Computed values

According to WC, PdAg3 (P-6m2) has a volume of the unit cell (Z = 1) of 64.76 Å³.

At the r2SCAN level, beta-CoAl shows a volume of the conventional unit cell of 22.45 Å³ and a number of formula units Z of 1.

According to PBEsol, RbAuI3 (C2/m) has a unit cell volume of 781.4 Å³ and a number of atoms in the cell of 20.

At the r2SCAN level, Rh (Fm-3m) shows a unit cell volume (4 atoms) of 55.82 Å³.